Computed values

r²SCAN run on strontium zirconate (Pnma) finished: unit cell volume (Z = 4) = 277.8 Å³, volume per atom = 13.89 Å³
LDA run on 1T-tin diselenide (P-3m1) finished: unit cell volume (Z = 1) = 73.57 Å³
optB86b-vdW run on GeSnSi2O8 (P2/m) finished: unit cell volume = 112.5 Å³, number of formula units Z = 1
r²SCAN run on NiPt2Cu (Pmmm) finished: unit-cell volume (4 atoms) = 53.21 Å³, volume per atom = 13.30 Å³
r2SCAN+rVV10 run on C7NClF4 (Pca2_1) finished: unit cell volume = 686.4 Å³, number of formula units Z = 4, volume per atom = 13.20 Å³
PBEsol run on praseodymium oxyselenide (P-3m1) finished: volume of the unit cell = 91.92 Å³, number of atoms in the cell = 5
r²SCAN run on Ba2FeOsO6 (Fm-3m) finished: unit cell volume (Z = 4) = 520.0 Å³
r²SCAN run on SiSF2 (Amm2) finished: unit cell volume (Z = 2) = 151.0 Å³, volume per atom = 18.87 Å³
PBEsol run on Fe2RhCo (Fm-3m) finished: unit cell volume (Z = 4) = 195.0 Å³
r²SCAN run on ZrAgGaAl (Pmmm) finished: volume of the conventional unit cell (Z = 1) = 70.20 Å³, volume per atom = 17.55 Å³
BEEF-vdW run on TiNbMoCu (F-43m) finished: cell volume V (Z = 4) = 253.6 Å³
optB86b-vdW run on NbZn2Mg (P4/mmm) finished: unit-cell volume = 64.39 Å³, number of atoms in the cell = 4
vdW-DF3-opt1 run on CsHgBiF6 (P3) finished: conventional cell volume (9 atoms) = 139.9 Å³
r2SCAN+rVV10 run on CuAu-ordered silver indium sulfide finished: unit-cell volume (4 atoms) = 96.72 Å³
PBEsol run on TaTiC2 (P-6m2) finished: volume of the conventional unit cell (12 atoms) = 128.2 Å³
PBEsol run on LiAg2NbSe4 (P-42m) finished: unit cell volume (8 atoms) = 227.4 Å³
r2SCAN+D3(BJ) run on Sn3S2Se2Te2 (P3m1) finished: unit-cell volume = 244.3 Å³, number of atoms in the cell = 9
r²SCAN run on SnGePb (Imm2) finished: unit cell volume (12 atoms) = 396.2 Å³
HSE06 run on Ba5CaO6 (C2/m) finished: cell volume V = 476.6 Å³, number of atoms in the cell = 24, volume per atom = 19.86 Å³
HSE06 run on Sc4PtNi2Ga (R-3m) finished: unit cell volume (hexagonal axes, Z = 3) = 410.1 Å³, volume per atom = 17.09 Å³
r²SCAN run on Eu2NiCuAs2 (P-6m2) finished: unit cell volume (6 atoms) = 122.9 Å³, volume per atom = 20.49 Å³
PET-OMAD-S+D3(BJ) (machine-learned potential) run on delafossite copper scandium oxide (R-3m) finished: cell volume (hexagonal axes, 12 atoms) = 147.3 Å³
r2SCAN+U run on CrZrTiO6 (P4_2nm) finished: unit-cell volume (Z = 2) = 196.0 Å³, volume per atom = 10.89 Å³
PET-OMat-S (machine-learned potential) run on Mn2Zn5 (C2/c) (remark: not the ground state) finished: volume of the conventional unit cell (28 atoms) = 396.6 Å³
PET-OMat-S (machine-learned potential) run on Hf2CuNi3Al2 (P-4m2) finished: unit cell volume (8 atoms) = 113.7 Å³, volume per atom = 14.21 Å³
PBEsol run on ScAgNiGa (P6_3mc) finished: volume of the conventional unit cell = 127.7 Å³, number of atoms in the cell = 8
PBEsol run on SrCuInS3 (Cmcm) finished: unit-cell volume = 483.4 Å³, number of atoms in the cell = 24
r²SCAN run on KSb2F11 (P-1) finished: unit cell volume = 203.7 Å³, number of formula units Z = 1
rev-vdW-DF2 run on Ge4SiC3 (Pmm2) finished: unit cell volume (8 atoms) = 140.5 Å³
r²SCAN run on SnB2O3F2 (P31m) finished: cell volume (Z = 1) = 84.16 Å³, volume per atom = 10.52 Å³
r²SCAN run on K8Pb2O7(O2) (P1) finished: cell volume = 395.4 Å³, number of atoms in the cell = 19
vdW-DF3-opt2 run on PdSe (Fm-3m) finished: volume of the conventional unit cell (8 atoms) = 145.4 Å³, volume per atom = 18.17 Å³